Simulation summary

cubic LiPdCd2 (space group Fm-3m, #225)
functional: r2SCAN
color coordinate L*: 92
a*: -2
b* (CIELAB color): 34
chroma C*: 34

tetragonal Pt2AuZn2 (space group P4/mbm, #127)
functional: r2SCAN
color coordinate L*: 82
a*: 0.00
b* (CIELAB color): 5
chroma C*: 5

tetragonal LaY2MgO (space group P4/mmm, #123)
functional: r2SCAN
color coordinate L*: 82
a*: -5
b* (CIELAB color): 4
chroma C*: 6

rhombohedral Ta2Ni3Si (space group R-3m, #166)
functional: r2SCAN
color coordinate L*: 77
a*: 2
b* (CIELAB color): 1
chroma C*: 3

Sr2Pd (space group Pnma)
functional: r2SCAN
color coordinate L*: 76
a*: 3
b* (CIELAB color): 13
chroma C*: 13

rhombohedral Y8Ge3CTe4 (space group R-3m, #166)
functional: r²SCAN+rVV10
color coordinate L*: 65
a*: 4
b* (CIELAB color): 1
chroma C*: 4

hexagonal La3PdIn5 (space group P-62m, #189)
functional: r2SCAN
color coordinate L*: 80
a*: 2
b* (CIELAB color): 2
chroma C*: 3

tetragonal SrLa4Al5 (space group P4/mmm, #123)
functional: r2SCAN
color coordinate L*: 82
a*: 0.00
b* (CIELAB color): -5
chroma C*: 5